r²SCAN+rVV10 predicts that CuAmCl₆ (#12) has a shortest Cu–Cl bond length of 2.31 Å and a shortest Am–Cl bond length of 2.53 Å.
r2SCAN meta-GGA predicts that Pd₁₅Zn₄Sb (#123) has a shortest Pd–Zn bond length of 2.71 Å, a distance between nearest palladium atoms of 2.72 Å and a shortest Pd–Sb bond length of 2.78 Å.
r2SCAN meta-GGA predicts that La₂Ni₃As (#69) has a distance between nearest nickel atoms of 2.35 Å, a shortest Ni–As bond length of 2.38 Å and a shortest La–Ni bond length of 3.07 Å.
r2SCAN meta-GGA predicts that Sc3NiPt2 (P4/mmm) has a shortest Sc–Ni bond length of 2.76 Å and a shortest Sc–Pt bond length of 2.83 Å.